First-principles data

tetragonal Nb-Mn-Au compound NbMnAu2 (P4/mmm, #123) by r2SCAN → states at the Fermi level 0.55 per eV per atom
orthorhombic SiS2 (Ibam, #72), T = 600 K by r2SCAN+rVV10 → median free path (heat carriers) 12 nm, median speed (heat carriers) 6.6 km/s, median lifetime (heat carriers) 2.0 ps